Formula, Space group, Method, Result
NaCoZr2F11 (sodium cobalt zirconium fluoride), #12, r²SCAN+U, volume of the unit cell 427.8 Å³; number of formula units Z 2; volume per atom 14.26 Å³
PrB6 (praseodymium boride), #221, optB86b-vdW, unit cell volume 70.91 Å³; number of formula units Z 1; volume per atom 10.13 Å³
SnPbSi (tin lead silicide), #8, DFT (PBE), volume of the conventional unit cell (12 atoms) 390.0 Å³
PbVO2(SeO3)F, Pbca, vdW-DF3-opt2, cell volume 1035 Å³; number of atoms in the cell 72
intermetallic SrCaPtCu, #216, HISS+SOC, unit cell volume 385.6 Å³; number of formula units Z 4
AcTe (actinium telluride), #225, r²SCAN+rVV10, volume of the conventional unit cell (Z = 4) 296.7 Å³
Pt3Se4 (platinum selenide), #227, r2SCAN meta-GGA, unit cell volume (56 atoms) 1166 Å³
YGaTe2 (yttrium gallium telluride), #38, HSE06 hybrid DFT, cell volume V (Z = 2) 211.7 Å³
intermetallic MnIr2Al4, #71, r2SCAN meta-GGA, cell volume V (14 atoms) 195.3 Å³
intermetallic TaWNi, #46, HSE06 hybrid DFT, volume of the unit cell 175.7 Å³; number of atoms in the cell 12
SiSnO4, #65, DFT (PBEsol), conventional cell volume 119.4 Å³; number of formula units Z 2
intermetallic TiIrCo2, #123, r2SCAN meta-GGA, cell volume (Z = 1) 48.98 Å³; volume per atom 12.25 Å³
PbSi3C2Ge2, #38, DFT (PBEsol), unit cell volume (Z = 2) 271.8 Å³
intermetallic W8Pt, #139, PET-OMat-S (machine-learned potential), unit cell volume 290.9 Å³; number of formula units Z 2
W2Ir3Zn, P4/mmm, DFT (PBEsol), cell volume (Z = 1) 86.28 Å³
In4Bi3Sb (indium bismuth antimonide), #107, DFT-LDA, unit cell volume 447.0 Å³; number of formula units Z 2; volume per atom 27.94 Å³
CNOF5, #8, rev-vdW-DF2, cell volume 244.3 Å³; number of atoms in the cell 16
ilmenite NbLiO3, -, PET-OMAD-S (machine-learned potential), unit cell volume (hexagonal axes) 330.8 Å³; number of formula units Z 6
Ba2BiI (barium bismuth iodide), #15, r²SCAN+rVV10, unit cell volume (32 atoms) 1464 Å³; volume per atom 45.75 Å³
cubic AgCs2SbCl6, -, PET-OMAD-S (machine-learned potential), unit-cell volume 1182 Å³; number of formula units Z 4
CaMnTe2 (calcium manganese telluride), #156, r2SCAN meta-GGA, cell volume (Z = 1) 130.7 Å³
intermetallic Fe6PtPd, #8, EAM (force field), unit cell volume (48 atoms) 590.2 Å³
B2 RuZr, -, revPBE+D3, unit cell volume 33.42 Å³; number of formula units Z 1; volume per atom 16.71 Å³
TmPt8, I4/mmm, r2SCAN meta-GGA, unit cell volume 286.6 Å³; number of atoms in the cell 18
NbWB2 (niobium tungsten boride), #2, r2SCAN meta-GGA, unit cell volume 86.61 Å³; number of atoms in the cell 8
TaMoSe4 (tantalum molybdenum selenide), #59, PBE+D3(BJ), unit cell volume 245.0 Å³; number of formula units Z 2
Hf2ZrO6 (hafnium zirconium oxide), #164, SevenNet-0+D3(BJ) (machine-learned potential), cell volume 97.88 Å³; number of formula units Z 1
TiPd2O6 (titanium palladium oxide), #162, HSE06 hybrid DFT, volume of the conventional unit cell (Z = 1) 91.75 Å³; volume per atom 10.19 Å³
Pb5Se5O, #12, r2SCAN meta-GGA, cell volume V (Z = 2) 617.3 Å³
Zr3N2O3, #63, r2SCAN meta-GGA, unit-cell volume 458.7 Å³; number of formula units Z 4
intermetallic Ni7Al2Sn2, #187, PET-OMat-S (machine-learned potential), cell volume V (11 atoms) 148.8 Å³; volume per atom 13.53 Å³
perovskite CdVO3, Pnma, r2SCAN meta-GGA, unit cell volume (Z = 4) 211.2 Å³